We ran GFN1-xTB (tight binding) on h-boron nitride and found that its volume of the unit cell is 37.26 Å³ and its number of atoms in the cell is 4.

We ran r2SCAN meta-GGA on Ca2Cu2Ag (P4/mbm) and found that its volume of the unit cell is 214.2 Å³ and its number of atoms in the cell is 10.

When orthorhombic La4PtZn2Pd (Pmm2) is calculated with PET-OMat-S (machine-learned potential), the volume of the unit cell (Z = 1) is 213.1 Å³ and the volume per atom is 26.64 Å³.

When orthorhombic cesium lead bromide (Pnma) is calculated with DFT-LDA, the volume of the unit cell (20 atoms) is 684.3 Å³.

When hexagonal tin dioxide (P63/mmc) is calculated with WC, the volume of the unit cell (12 atoms) is 359.3 Å³.

We ran rev-vdW-DF2 on Hf2MoS3Te3 (Cm) and found that its volume of the unit cell is 427.3 Å³ and its number of atoms in the cell is 18.

When tetragonal potassium hexachlorostannate is calculated with DFT (PBEsol), the volume of the unit cell is 490.3 Å³ and the number of atoms in the cell is 18.

We ran DFT (PBEsol) on cubic chromium (Im-3m) and found that its volume of the unit cell (2 atoms) is 22.25 Å³ and its volume per atom is 11.12 Å³.

When tetragonal PtAg3 (P4/mmm) is calculated with EAM (force field), the volume of the unit cell is 64.59 Å³ and the number of formula units Z is 1.

We ran DFT (PBEsol) on orthorhombic Hf3PbC (Cmcm) and found that its volume of the unit cell (Z = 4) is 367.3 Å³ and its volume per atom is 18.37 Å³.

We ran rigid-ion Morse (force field) on SnSiO4 (P2) and found that its volume of the unit cell is 288.6 Å³ and its number of formula units Z is 3.

We ran GFN1-xTB (tight binding) on rhombohedral Ga4NP3 (R3m) and found that its volume of the unit cell (hexagonal axes) is 487.4 Å³ and its number of atoms in the cell is 24.

When hexagonal Li6SrON2 (P-6m2) is calculated with r2SCAN meta-GGA, the volume of the unit cell is 205.4 Å³ and the number of atoms in the cell is 20.

We ran DFT (PBEsol) on tetragonal Ti4VIr3 (I4/mmm) and found that its volume of the unit cell (Z = 2) is 230.0 Å³.

We ran r2SCANh on monoclinic In2AlPTe3 (Cm) and found that its volume of the unit cell (Z = 2) is 435.1 Å³.

We ran r2SCAN meta-GGA on monoclinic ordered In0.6Ga0.4Sb0.4As0.6 (Cm) and found that its volume of the unit cell is 571.5 Å³, its number of atoms in the cell is 20 and its volume per atom is 28.57 Å³.

When monoclinic InGaAl2O6 (Cm) is calculated with WC, the volume of the unit cell is 208.3 Å³ and the number of formula units Z is 2.

We ran SevenNet-l3i5 (machine-learned potential) on hexagonal ZrCrN2 (P-6) and found that its volume of the unit cell is 131.5 Å³, its number of formula units Z is 3 and its volume per atom is 10.96 Å³.

We ran r2SCAN meta-GGA on monoclinic Nb2W3B2 (C2/m) and found that its volume of the unit cell is 189.4 Å³ and its number of atoms in the cell is 14.

We ran r2SCAN meta-GGA on hexagonal TaRu7 (P-6m2) and found that its volume of the unit cell is 112.1 Å³ and its number of formula units Z is 1.

When CaMg3PAsI2 (Pm) is calculated with DFT (PBEsol), the volume of the unit cell (8 atoms) is 202.8 Å³.

When Cd2AsI (P3m1) is calculated with PW91, the volume of the unit cell (Z = 1) is 121.7 Å³.

We ran r2SCANh on monoclinic MgBe2H6 (Cm) and found that its volume of the unit cell (Z = 2) is 174.1 Å³ and its volume per atom is 9.670 Å³.

When Ba2ScBiO6 (Fm-3m) is calculated with r2SCAN+rVV10, the volume of the unit cell is 583.1 Å³, the number of formula units Z is 4 and the volume per atom is 14.58 Å³.

When monoclinic GaAlSe3 (C2/m) is calculated with DFT (PBE), the volume of the unit cell (20 atoms) is 461.4 Å³.

When MnAl (Pm-3m) is calculated with SevenNet-l3i5 (machine-learned potential), the volume of the unit cell is 25.61 Å³ and the number of atoms in the cell is 2.

We ran r2SCAN meta-GGA on La2RhPdB2N2 (C2) and found that its volume of the unit cell is 683.7 Å³ and its number of atoms in the cell is 48.

When triclinic C7H3ClN2O2 (P-1) is calculated with rVV10, the volume of the unit cell (Z = 2) is 362.3 Å³.

When V2Cr2C3 (C2/m) is calculated with DFT (PBEsol), the volume of the unit cell is 132.6 Å³ and the number of atoms in the cell is 14.

We ran SevenNet-0 (machine-learned potential) on HfPtCu2 (P4/mmm) and found that its volume of the unit cell (Z = 1) is 62.38 Å³.

We ran MEAM (force field) on hexagonal MgY (P-6m2) and found that its volume of the unit cell (6 atoms) is 170.9 Å³ and its volume per atom is 28.48 Å³.

We ran DFT (PBE) on MgZn3S2Se2 (Pm) and found that its volume of the unit cell is 361.1 Å³, its number of atoms in the cell is 16 and its volume per atom is 22.57 Å³.